Simulation summary

MnNa₂O₄Sc (P2/m); DFT (r2SCAN) (remark: another spin order may be lower); magnetic moment 4.0 μB/formula unit
Br₄FeNa₂ (Cmmm); HISS (remark: other calculations of this phase find no net moment); magnetic moment 4.00 μB/formula unit
In₂NiYb (Cmcm); DFT (r2SCAN); magnetic moment 0.00 μB/formula unit
Fe6AlSi (R-3m); DFT (PBEsol) (remark: another spin order may be lower); magnetic moment 10.48 μB/formula unit
Al₂BaLiPt₂ (P3̄m1); r2SCAN+rVV10; magnetic moment 0.00 μB/formula unit
BiFeO₆PbTi (Imm2); HSEsol (remark: other calculations of this phase find no net moment); magnetic moment 5.0 μB/formula unit
lutetium pyrogermanate (C2/m); DFT (r2SCAN); magnetic moment 0.00 μB/formula unit
KCdVO4 (Cmcm); DFT (r2SCAN); magnetic moment 0.00 μB/formula unit